DFT results

Ti4GaC2 (space group Cmcm, No. 63) by r2SCAN+rVV10 -> mean interband contribution to Im ε between 800 and 2500 nm 24.9, volume-normalized absorption cross-section of a small spherical particle in water, averaged over λ = 700–1350 nm 5.9 μm² per μm³, volume-normalized absorption cross-section of a small spherical particle in water, averaged over λ = 400–700 nm 13.0 μm² per μm³
Pd3Te2 (space group Cmcm, No. 63) by r2SCAN -> mean interband contribution to Im ε between 800 and 2500 nm 38.3, volume-normalized absorption cross-section of a small spherical particle in water, averaged over λ = 700–1350 nm 4.2 μm² per μm³, volume-normalized absorption cross-section of a small spherical particle in water, averaged over λ = 400–700 nm 25.5 μm² per μm³